a learned potential, on slabs that it relaxed and DFT didn't predicts that HfSiO4 in I41/amd (face: (2 1 3)) has a Wulff-averaged surface energy from slabs optimized by a machine learning interatomic potential without DFT relaxation of 1.59 J/m², an area fraction of the dominant facet family in the Wulff shape (MLIP-relaxed slabs, no DFT relaxation) of 49 %, a flatness of the Wulff polyhedron based on surface slabs relaxed only with a machine-learned force field of 1, an equilibrium morphology elongation (slabs optimised with an ML potential, not with DFT) of 1.57, a Wulff shape sphericity (MLIP-relaxed slabs, no DFT relaxation) of 0.88 and an area fraction of {213} facets in the Wulff shape (MLIP-relaxed slabs, no DFT relaxation) of 0.00 %.